At the r²SCAN+U level, Na₃GdMn₃O₃(AsO₄)₃ (space group P6₃/m) shows an energy above hull of 0.0 meV/atom and a density of 4.44 g/cm³. At the r2SCAN level, ZrNbMoIr (space group F4̄3m) shows a plasma frequency of 3.56 eV, a rms Fermi velocity of 5.38 ×10⁵ m/s and a resistivity times mean free path of 22.6 ×10⁻¹⁶ Ω m².